formula; space group; theory; result; experiment
orthorhombic ZnGeN₂; No. 33; r2SCAN; "density ρ 6.07 g/cm³; energy above the convex hull of competing phases -229 meV atom⁻¹; cohesive energy E_c 4.07 eV atom⁻¹"; -
HfRe₂B; No. 62; r2SCAN; "density ρ 17.03 g/cm³; energy above the convex hull of competing phases 133 meV atom⁻¹; cohesive energy E_c 7.37 eV atom⁻¹; density of states at the Fermi energy 0.70 per eV per atom"; -
CsRb₂PtGe₄; No. 59; r2SCAN+rVV10; "density ρ 5.07 g/cm³; energy above the convex hull of competing phases 40 meV atom⁻¹; cohesive energy E_c 3.41 eV atom⁻¹; density of states at the Fermi energy 0.21 per eV per atom"; -
Li2Mg2In; R3m; r2SCAN; "density ρ 2.99 g/cm³; energy above the convex hull of competing phases 26 meV atom⁻¹; cohesive energy E_c 2.00 eV atom⁻¹; density of states at the Fermi energy 0.24 per eV per atom"; -
Ag3CoF6; P21/c; r2SCAN+U; density ρ 6.03 g/cm³; -
Na₂TaSbO₆; No. 14; r2SCAN; "density ρ 6.41 g/cm³; energy above the convex hull of competing phases 11 meV atom⁻¹; cohesive energy E_c 5.30 eV atom⁻¹"; -
Mn₅Br₆Cl₆; No. 1; r2SCAN+rVV10; "density ρ 3.77 g/cm³; energy above the convex hull of competing phases 31 meV atom⁻¹; cohesive energy E_c 3.30 eV atom⁻¹"; -
CrF₃; No. 167; r2SCAN; "density ρ 3.87 g/cm³; energy above the convex hull of competing phases -206 meV atom⁻¹; cohesive energy E_c 4.64 eV atom⁻¹"; density = 3.78 g/cm³ (rhombohedral, specific gravity), cohesive energy = 4.35 eV per atom (heats of formation)
Ti3Co5B2; P4/mbm; PBE; "density ρ 7.03 g/cm³; energy above the convex hull of competing phases -31 meV atom⁻¹; cohesive energy E_c 5.91 eV atom⁻¹; density of states at the Fermi energy 0.64 per eV per atom"; -
Zn₂AlTeCl₅; No. 1; r2SCAN+rVV10; "density ρ 3.14 g/cm³; cohesive energy E_c 3.08 eV atom⁻¹"; -
LiSrN; No. 129; r2SCAN+rVV10; "density ρ 4.34 g/cm³; cohesive energy E_c 3.35 eV atom⁻¹"; -
ZrSe₂S; No. 11; r2SCAN+rVV10; "density ρ 5.13 g/cm³; energy above the convex hull of competing phases -22 meV atom⁻¹; cohesive energy E_c 4.95 eV atom⁻¹"; -